Simulation summary

PET-MAD-S 1.6 (machine-learned potential) run on Ru2Ti4C3N3 (Pm) finished: cell volume (Z = 1) = 120.6 Å³
HSE06+D3(BJ) run on Al4TeSe2S (Pm) finished: cell volume (8 atoms) = 197.4 Å³
GGA-PBE run on full-Heusler SnMnNi2 finished: cell volume (16 atoms) = 221.5 Å³
DFT-LDA run on CuAgS2C2O6F6 (R3) finished: cell volume (hexagonal axes) = 671.4 Å³, number of formula units Z = 3